{"formula": "cubic TeZn", "xc": "PBE+D3(BJ)", "unit cell volume [Å³]": 225.4, "number of formula units Z": 4}
{"formula": "Al2C2Hf3V", "sg": "P3m1", "xc": "OFR2", "unit cell volume [Å³]": 121.3, "number of formula units Z": 1}
{"formula": "H6InRuTl", "sg": "P312", "xc": "HSE", "unit cell volume (9 atoms) [Å³]": 115.0}
{"formula": "GeSi4Sn3", "sg": "Cm", "xc": "r²SCAN", "unit cell volume [Å³]": 408.4, "number of formula units Z": 2}
{"formula": "Ag2AuIn", "sg": "F222", "xc": "HSE", "unit cell volume (Z = 4) [Å³]": 297.0}
{"formula": "Te8Zr9", "sg": "Imm2", "xc": "r²SCAN", "unit cell volume [Å³]": 830.6, "number of atoms in the cell": 34}
{"formula": "HfGe2SiO8", "sg": "Pm", "xc": "r²SCAN", "unit cell volume [Å³]": 116.5, "number of atoms in the cell": 12}
{"formula": "YFe2GaC", "sg": "Cmcm", "xc": "r²SCAN", "unit cell volume [Å³]": 286.0, "number of atoms in the cell": 20, "volume per atom [Å³]": 14.30}
{"formula": "O6SnY2Zn", "sg": "C2/m", "xc": "GGA-PBEsol", "unit cell volume [Å³]": 247.3, "number of formula units Z": 2}
{"formula": "As4Au2Ba3Cu2", "sg": "P-3m1", "xc": "GGA-PBEsol", "unit cell volume [Å³]": 270.6, "number of formula units Z": 1}
{"formula": "Ca3Cu2In7", "sg": "R-3m", "xc": "r²SCAN", "unit cell volume (hexagonal axes) [Å³]": 864.4, "number of atoms in the cell": 36, "volume per atom [Å³]": 24.01}
{"formula": "MgTe", "sg": "F-43m", "xc": "HSE06+D3", "unit cell volume (8 atoms) [Å³]": 256.7}
{"formula": "C2H8ONI", "sg": "P-1", "xc": "r²SCAN+rVV10", "unit cell volume [Å³]": 266.2, "number of atoms in the cell": 26}
{"formula": "Ag2F8LaSc", "sg": "I4/mmm", "xc": "r²SCAN", "unit cell volume [Å³]": 341.9, "number of atoms in the cell": 24}
{"formula": "Ca2PI", "sg": "P3m1", "xc": "DFT-LDA", "unit cell volume [Å³]": 122.6, "number of atoms in the cell": 4, "volume per atom [Å³]": 30.65}
{"formula": "GeI6Pb2", "sg": "R-3m", "xc": "r²SCAN+rVV10", "unit cell volume (hexagonal axes) [Å³]": 1077, "number of formula units Z": 3}
{"formula": "FeSnAs", "sg": "P21", "xc": "r²SCAN+rVV10", "unit cell volume [Å³]": 561.6, "number of formula units Z": 10, "volume per atom [Å³]": 18.72}
{"formula": "PtS3Se3Sn2", "sg": "Cm", "xc": "r²SCAN+rVV10", "unit cell volume (Z = 2) [Å³]": 417.7, "volume per atom [Å³]": 23.21}
{"formula": "ClO2Ta", "sg": "P4/mmm", "xc": "r²SCAN", "unit cell volume (4 atoms) [Å³]": 74.06}
{"formula": "Au4CaZn3", "sg": "P4/mmm", "xc": "r²SCAN", "unit cell volume (Z = 1) [Å³]": 140.3}
{"formula": "Ga2IrRh", "sg": "P4/mmm", "xc": "r²SCAN", "unit cell volume (Z = 1) [Å³]": 54.76}
{"formula": "Cd2CoC10N4O8H14Cl4", "sg": "P-1", "xc": "GGA-PBEsol", "remark": "doubtful", "unit cell volume (43 atoms) [Å³]": 517.7}
{"formula": "InTe", "sg": "C2/m", "xc": "r²SCAN", "unit cell volume [Å³]": 901.0, "number of atoms in the cell": 24}
{"formula": "CaNi2As2", "sg": "I4/mmm", "xc": "r²SCAN", "unit cell volume [Å³]": 163.7, "number of atoms in the cell": 10}